Calculated properties

Calculations on HgW₆O₁₈ [Pmc2₁, No. 26] with HSE06 yield a cell volume (50 atoms) of 726.0 Å³.
With r²SCAN+rVV10, we obtain for TaFeAs₂ [Pnma, No. 62] a unit cell volume (16 atoms) of 258.7 Å³ and a volume per atom of 16.17 Å³.
Calculations on MnPd₅Zn₆ [Immm, No. 71] with r2SCAN yield a cell volume V (Z = 2) of 337.0 Å³.
With r2SCAN, we obtain for Hf₂Ta₂C₃ [C2/m, No. 12] a unit-cell volume of 185.9 Å³ and a number of formula units Z of 2.
Calculations on In2NAs [P3m1] with LDA yield a cell volume V (4 atoms) of 84.26 Å³.
With CHGNet 0.3.0 (machine-learned potential), we obtain for NaSi₂N₃ [Cmc2₁, No. 36] a unit cell volume (Z = 4) of 259.6 Å³.
With r2SCAN, we obtain for Mg₂Zn₃Al [R3̄m, No. 166] a conventional cell volume (hexagonal axes, Z = 3) of 299.5 Å³.
With r²SCAN+rVV10, we obtain for BaCdOSe [P63mc] a cell volume V of 199.9 Å³ and a number of atoms in the cell of 8.
With SG4, we obtain for La₄In₄SeS [C2/m, No. 12] a cell volume of 545.7 Å³, a number of formula units Z of 2 and a volume per atom of 27.29 Å³.
Calculations on NaCo2P2 [I4/mmm] with r2SCAN yield a volume of the conventional unit cell (Z = 2) of 153.5 Å³.
With HSE06, we obtain for Cd2ZnSe2S [Cmc21] a cell volume V of 615.8 Å³, a number of atoms in the cell of 24 and a volume per atom of 25.66 Å³.
With r²SCAN+rVV10, we obtain for Cs₂PdI₄ [P4/mmm, No. 123] a unit-cell volume (Z = 1) of 342.8 Å³.
Calculations on PbLuCuSe₂S [Cmcm, No. 63] with r2SCAN yield a unit cell volume of 538.6 Å³ and a number of formula units Z of 4.
With PBEsol, we obtain for HgTlAlSeTe₃ [P1, No. 1] a volume of the conventional unit cell of 221.0 Å³ and a number of atoms in the cell of 7.
Calculations on ordered Ga₀.₅Al₀.₅N [P3m1, No. 156] with LDA yield a unit cell volume (4 atoms) of 42.81 Å³.
Calculations on Sc₂Si₃ [Fdd2, No. 43] with r2SCAN yield a volume of the unit cell (Z = 8) of 660.2 Å³.
With r2SCAN, we obtain for Ba₂NF [P3̄m1, No. 164] a unit cell volume (4 atoms) of 88.69 Å³ and a volume per atom of 22.17 Å³.
With r2SCAN, we obtain for MgLa₂Pt₂Al₃ [Cm, No. 8] a unit cell volume (Z = 2) of 349.0 Å³ and a volume per atom of 21.81 Å³.
Calculations on Ca3GeN [Pm-3m] with r2SCAN yield a unit-cell volume of 110.1 Å³ and a number of atoms in the cell of 5.
With PBEsol, we obtain for TaTe₄ [P4/mcc, No. 124] a cell volume (Z = 2) of 287.7 Å³.
With r²SCAN+rVV10, we obtain for BaGeS₂ [Pmc2₁, No. 26] a volume of the conventional unit cell of 207.8 Å³ and a number of atoms in the cell of 8.
Calculations on CsSbO2 [C2/c] with BLYP+D3 (remark: doubtful: it relaxed to a cell whose proportions differ from the given one's by over 8%) yield a volume of the unit cell (Z = 4) of 410.6 Å³ and a volume per atom of 25.66 Å³.
With PBEsol, we obtain for ScTiIr [Pnma] a conventional cell volume of 212.5 Å³ and a number of formula units Z of 4.
Calculations on PbSnSTe [R3m, No. 160] with PBEsol yield a cell volume V (hexagonal axes) of 336.0 Å³, a number of atoms in the cell of 12 and a volume per atom of 28.00 Å³.
Calculations on Ti₂V₄TaNbSi₈ [Amm2, No. 38] with r2SCAN (remark: doubtful: it relaxed to a cell whose proportions differ from the given one's by over 8%) yield a volume of the unit cell of 450.2 Å³, a number of formula units Z of 2 and a volume per atom of 14.07 Å³.
With r²SCAN+rVV10, we obtain for ordered GeBi₂Se₁.₅Te₂.₅ [R3m, No. 160] a cell volume V (hexagonal axes, 42 atoms) of 1226 Å³.
With PET-OMat-S (machine-learned potential), we obtain for CoNi₃Si₈ [Cmmm, No. 65] a unit cell volume of 314.4 Å³ and a number of atoms in the cell of 24.
Calculations on CdSiNSb [P3m1, No. 156] with PW91 yield a unit cell volume (Z = 1) of 87.25 Å³.
Calculations on ordered PbS₀.₅Se₀.₅ [R3̄m, No. 166] with PBE yield a volume of the conventional unit cell (hexagonal axes, 12 atoms) of 341.3 Å³.
Calculations on MgAg2SnS4 [P-42m] with rVV10 yield a volume of the conventional unit cell (Z = 1) of 196.3 Å³.
With r2SCAN, we obtain for Cs₂AgAuCl₂Br₄ [I4/mmm, No. 139] a unit-cell volume of 658.0 Å³ and a number of formula units Z of 2.
With r²SCAN+rVV10, we obtain for antiperovskite Ca₃SnO [Pm3̄m, No. 221] a unit cell volume of 110.5 Å³ and a number of formula units Z of 1.